Crystal & Space group & Case & Method & Remark & Surface ionization potential (semilocal DFT) [eV] & CBM depth below vacuum (semi-local functional) [eV] \\
\hline
Ba6SrZr(BO3)6 & R-3 & (10-11) surface & r2SCAN+rVV10 & from the mean of two faces 2.0 eV apart & 5.19 & 0.49 \\
orthorhombic Sr2Ni2ScO4Cl2F & Cmcm, No. 63 & (0 1 0) surface plane, against: Si & r2SCAN+rVV10 & - & 4.75 & 2.67 \\
triclinic (NH4)2ThW6(HS3)2(S2)4S2Cl12 & P-1, No. 2 & (1 0 -1) surface plane, against: water & r2SCAN+rVV10 & about 0.8 eV more on a face of like energy & 5.48 & 3.22 \\
tetragonal BaSrZnGaPO3 & P4/nmm, No. 129 & (0 0 1) surface plane & r2SCAN+rVV10 & - & 1.99 & 0.74 \\
orthorhombic Sb3AsS6 & Pmc2_1, No. 26 & (1 0 0) surface plane & r2SCAN+rVV10 & - & 5.57 & 4.53 \\